Calculated properties

When PbHfS$_3$ [Pnma, #62] is calculated with HSE06 + spin-orbit coupling, the intrinsic σ/τ at 900 K is 3.5e-05 ×10¹⁸ per Ω m s.

When Sb$_3$AsS$_6$ [Pmc2$_1$, #26] is calculated with r²SCAN + spin-orbit coupling (remark: The undoped crystal's own electrons and holes change the coefficient by 10 μV/K or more up to 10¹⁸ per cm³ at 900 K, and the second set's often at heavier doping and lower temperature too. Those values hang on the gap, and on giving electrons and holes the same relaxation time. r2SCAN usually makes a gap too narrow. HSE06 gives these bands a gap of 1.42 eV), the σ$_a$/τ (undoped, 600 K) is 0.00085 ×10¹⁸ per Ω m s, the σ$_a$/τ (undoped, 900 K) is 0.041 ×10¹⁸ per Ω m s, the undoped conductivity σ along lattice vector b divided by scattering time τ at 600 K is 0.00019 ×10¹⁸ per Ω m s, the undoped conductivity σ along lattice vector b divided by scattering time τ at 900 K is 0.0074 ×10¹⁸ per Ω m s, the relaxation-time-normalized electrical conductivity of the undoped crystal parallel to the c axis at 600 K is 0.00012 ×10¹⁸ per Ω m s and the relaxation-time-normalized electrical conductivity of the undoped crystal parallel to the c axis at 900 K is 0.0049 ×10¹⁸ per Ω m s.